When CuAgI2 (space group P-4m2) is calculated with PBEsol, the unit cell volume is 118.6 Å³ and the number of atoms in the cell is 4.

We ran optB88-vdW on MgCN2 (space group R-3m) and found that its unit cell volume (hexagonal axes) is 131.6 Å³ and its number of atoms in the cell is 12.

We ran PBEsol on CeGaO3 (space group Pnma) and found that its unit cell volume is 231.5 Å³ and its number of atoms in the cell is 20.

We ran PBEsol on Ag2CdGeS4 (space group I-4) and found that its unit cell volume is 357.0 Å³ and its number of formula units Z is 2.

When FePtPd3Ir3 (space group Pmm2) is calculated with r2SCAN, the unit cell volume (8 atoms) is 115.4 Å³.

When Cd3Hg2SSe4 (space group R3m) is calculated with HISS, the unit cell volume (hexagonal axes) is 837.2 Å³ and the number of formula units Z is 3.

When ordered Cd0.75Hg0.25O (space group Pm-3m) is calculated with PBEsol, the unit cell volume (8 atoms) is 105.8 Å³.

When Mg9Ni4In11 (space group Cmmm) is calculated with r2SCAN, the unit cell volume is 949.4 Å³, the number of atoms in the cell is 48 and the volume per atom is 19.78 Å³.

We ran PBE on LaSCl (space group P2_1/c) and found that its unit cell volume (12 atoms) is 350.0 Å³.

We ran r2SCAN+rVV10 on Cu4SnTe4 (space group C2/m) and found that its unit cell volume (144 atoms) is 3606 Å³.

We ran PET-OMat-S (machine-learned potential) on Cs2KLiCl4 (space group P4mm) and found that its unit cell volume is 292.2 Å³ and its number of atoms in the cell is 8.

When In3Te4 (space group R-3m) is calculated with rVV10, the unit cell volume (hexagonal axes, 21 atoms) is 680.3 Å³.

When LiHoS2 (space group R-3m) is calculated with r2SCAN, the unit cell volume (hexagonal axes) is 241.3 Å³ and the number of formula units Z is 3.

When Li3N (space group Pm-3m) is calculated with MACE-MPA-0 (machine-learned potential), the unit cell volume (4 atoms) is 58.34 Å³.

We ran HSE06 on Ga23SbB8N32 (space group P1) and found that its unit cell volume is 672.0 Å³, its number of formula units Z is 1 and its volume per atom is 10.50 Å³.

When B20 CoSi (space group P213) is calculated with GFN1-xTB (tight binding), the unit cell volume is 91.94 Å³ and the number of atoms in the cell is 8.